Within r²SCAN, Sc3PdPt2 in P-3m1, no. 164 is found to have a 3d-projected electron count per Sc site in the occupied bands of 1.8, a centroid of the occupied Sc 3d PDOS (E_F = 0) of -2.89 eV, a 4d-projected electron count per Pd site in the occupied bands of 9.3, a centroid of the occupied Pd 4d PDOS (E_F = 0) of -3.60 eV, a 5d-projected electron count per Pt site in the occupied bands of 9.0 and a centroid of the occupied Pt 5d PDOS (E_F = 0) of -3.90 eV.
Ba3Pt7Au2 in R-3m, no. 166 was studied in r²SCAN, where its hyperbolic bandwidth equals 0.00 eV and its mean interband ε″ (800–2500 nm) equals 24.
1L-antimonene/HfSiS was studied in r²SCAN+rVV10, where its unrelaxed work of adhesion equals 0.299 J m⁻², its interface distance d equals 3.13 angstrom, its contact work function equals 4.72 eV and its vacuum-level shift ΔE_vac upon sheet adsorption equals -0.0842 eV.
Within HSE, Cu2NiAsO6 in C2/c is found to have a calculated E_g of 2.38 eV.
Within r²SCAN, Gd2Pd6Si in R-3m, no. 166 is found to have an electronic DOS at the Fermi energy of 0.32 per eV per atom.
MnPt2Au in P4/mmm, no. 123 was studied in r²SCAN, where its Bader volume averaged over Mn sites equals 10.0 Å3, its Bader volume averaged over Pt sites equals 17.6 Å3 and its Bader volume averaged over Au sites equals 17.0 Å3.
Neutral V_Ag in Ag2HgSnS4 in I-42m, no. 121 (Ag-rich) was studied in r²SCAN+rVV10, where its E_f (unrelaxed) equals 1.12 eV.
La2Pt3AgGe4 in P-4m2 was studied in r²SCAN, where its calculated band gap including spin-orbit coupling equals 0.00 eV.
Zr5C4N in Immm, no. 71 was studied in r²SCAN, where its ε″ (interband, 0.5 eV) equals 16, its ε″ (interband, 0.75 eV) equals 7.8, its ε″ (interband, 1 eV) equals 9.4, its ε″ (interband, 1.25 eV) equals 9.5, its ε″ (interband, 1.5 eV) equals 9.5 and its ε″ (interband, 2 eV) equals 11.
Sc6Ga2O in Fm-3m, no. 225 was studied in r²SCAN, where its calculated E_g equals 0.00 eV.
V4N3 in I4/mmm, no. 139 was studied in HSE, where its calculated E_g equals 0.00 eV.
Within r²SCAN, CaPtO3 in Pnma, no. 62 is found to have an electron density-of-states effective mass of 4.5 m0, a conduction-band effective DOS at 300 K of 2.4e+20 cm⁻³, an energy difference between the first and second conduction bands of 0.00 eV, a hole effective mass m_p* of 2.5 m0, a m_h* (DOS) of 4.2 m0 and a N_V (300 K) of 2.1e+20 cm⁻³.
Within r²SCAN+rVV10, CsScGeS3 in P21/m is found to have a centroid of the Cs-projected phonon DOS of 61 cm^-1, a centroid of the Sc-projected phonon DOS of 210 cm^-1, a centroid of the Ge-projected phonon DOS of 146 cm^-1 and a centroid of the S-projected phonon DOS of 226 cm^-1.
Within HSEsol, MgTiTeO6 in P312, no. 149 is found to have an electron effective mass of 0.69 m0.
LaMg2As2 in P-3m1, no. 164 was studied in r²SCAN (remark: metallic, and in good metals electrons carry most of the heat), where its electronic part of the thermal conductivity at 300 K derived from the electrical resistivity via the W–F law equals 11 W/m-K, its bulk-to-shear modulus ratio equals 1.59, its longitudinal sound velocity equals 5.11 km/s, its v_t equals 2.99 km/s, its average elastic wave velocity v_m equals 3.31 km/s, its Debye temperature θ_D equals 341 K and its minimum lattice thermal conductivity equals 0.74 W/m-K.
C13H10ClN3OS in P-1, no. 2 was studied in r²SCAN+rVV10 shifted to the HSE06 gap, where its refractive index at 589 nm for light polarized nearly perpendicular to the ab plane equals 1.76, its refractive index at 589 nm for light polarized at 56° to a equals 1.91 and its index of refraction at 33° to the b-axis for a wavelength of 589 nm equals 2.02.
Within r²SCAN, Y3Ru3Zn in Cmcm, no. 63 is found to have a main component V_zz of the EFG tensor at Zn of 8.64 ×10²¹ V/m², an asymmetry parameter of the electric field gradient at Zn of 0.64, a Zn NQCC (absolute value) of 25.5 MHz and a Zn NQR frequency ν_NQR (highest line) of 7.15 MHz.
Within r²SCAN+rVV10, C21H16O3 in P21 is found to have a distance between the nearest carbon and hydrogen atoms of 1.08 angstrom, a distance between the nearest carbon and oxygen atoms of 1.21 angstrom and a smallest carbon–carbon separation d_min of 1.37 angstrom.
Cu2NiO4 in C2/c was studied in r²SCAN+U, where its mean Cu on-site force constant equals 405 N/m, its mean Ni on-site force constant equals 125 N/m and its mean O on-site force constant equals 233 N/m.
Within r²SCAN+SOC, CoNi5 in P4/mmm, no. 123 (+1.6% uniaxial strain along [110]) is found to have a net magnetic moment μ of 0.91 μ_B/atom.
tetragonal ZrO2(001) grown on cubic RuS2(100) was studied in r²SCAN+rVV10, where its work of interfacial separation equals 0.770 J m⁻², its minimum interfacial distance equals 2.21 angstrom and its interface dipole equals 0.538 eV.
C2HCl5 in Pnma, no. 62 (at 2 GPa) was studied in rev-vdW-DF2, where its calculated E_g equals 4.52 eV.
C7H8O9PbS in P-1, no. 2 was studied in r²SCAN+rVV10, where its shear modulus G equals 10.5 GPa, its Young's modulus E equals 28.1 GPa, its Poisson ratio equals 0.33, its density ρ equals 3.10 g/cc, its bulk modulus (K) equals 20.0 GPa and its universal anisotropy equals 12.
Within GGA-PBEsol, AgAlSSe in Cc, no. 9 is found to have a formation energy per atom of -0.66 eV/atom.
Within r²SCAN+rVV10, K3ScCl6 in P21/c is found to have a 3p-projected electron count per K site in the occupied bands of 6.0, a DOS-weighted average of E − E_VBM over occupied K 3p states of -11.25 eV, a 3d-projected electron count per Sc site in the occupied bands of 1.5, a 3p-projected electron count per Cl site in the occupied bands of 5.6 and a DOS-weighted average of E − E_VBM over occupied Cl 3p states of -1.20 eV.
Within r²SCAN, Ni6AlGe in P4/mmm is found to have a net magnetic moment μ of 0.00 μ_B/atom.
C11H12Cl2 in P-1, no. 2 was studied in r²SCAN+rVV10, where its second-order elastic constant C11 equals 19.9 GPa, its second-order elastic constant C12 equals 5.5 GPa, its second-order elastic constant C13 equals 3.7 GPa, its second-order elastic constant C22 equals 14.8 GPa, its second-order elastic constant C23 equals 7.8 GPa and its second-order elastic constant C33 equals 19.8 GPa.
A random alloy of La0.375Y0.625VO4 in I41/amd was studied in HSE, where its calculated band gap including spin-orbit coupling equals 4.51 eV and its calculated band-gap bowing equals 0.11 eV.
Within r²SCAN, SrAg9Bi2 in R-3m is found to have an unscreened Drude plasma energy of 4.15 eV, a minimum principal-axis bare plasma energy ħω_p,min of 3.68 eV, a lowest plasmon energy of 8.88 eV, a localized surface plasmon resonance quality factor −ε_1/ε_2 at 633 nm of 0.77, a solar absorptance at zero transmittance of 34 % and a luminous transmittance T_lum for a 10 nm thin film of 30 %.
Within HSE, TlScSnF6 in P3, no. 143 is found to have a calculated E_g of 5.64 eV.
Within r²SCAN, Hf2MoCo in P4/mmm, no. 123 is found to have a formation energy per atom of -0.15 eV/atom.
Within HSE06 with spin–orbit coupling, Ag2CdSiSe4 in I-42m, no. 121 is found to have an intrinsic Seebeck coefficient at 900 K of -560 uV/K.